r²SCAN with HSE06 band edges gives a barium vacancy (VBa) in double perovskite NbTmBa2O6 (in the growth that favours it most) (remark: further charges may be stable) a formation energy with Fermi level in mid gap of 0.58 eV.
DFT (PBEsol) predicts that ZrVBi [I4/mmm] (on the lattice of ZrVSb) has a density of states within about 0.2 eV of the Fermi level of 0.616 states/eV per atom.
WC gives TaNbVO6 [Cm] (spins parallel) a net moment of 0.33 μB/atom.
AM05 gives CeNaP2Se6 [P2_1/c] an energy of formation of -0.73 eV/atom.